SrPt2Ga2 (I4/mmm) by DFT-r2SCAN -> interband part of Im ε(ω) at a photon energy of 0.5 eV 34, interband part of Im ε(ω) at a photon energy of 0.75 eV 35, interband part of Im ε(ω) at a photon energy of 1 eV 24, interband part of Im ε(ω) at a photon energy of 1.25 eV 25, interband part of Im ε(ω) at a photon energy of 1.5 eV 21, interband part of Im ε(ω) at a photon energy of 2 eV 11
D019 WIr3, zirconium substitutional on tungsten (Zr_{W}), 1 out of 6 by PET-OMat-S (machine-learned potential) -> substitution energy E_sub -1.75 eV
Cr8O21 (P-1) by r2SCAN+U -> effective mass of electrons at an angle of 8° to the crystallographic b axis 10 mₑ, me* at 14° from the ab-plane normal 42 mₑ
Ba4Cd3Tl (I4/mmm) by DFT-r2SCAN -> ρλ product along the least favorable axis 23.1 ×10⁻¹⁶ Ω m²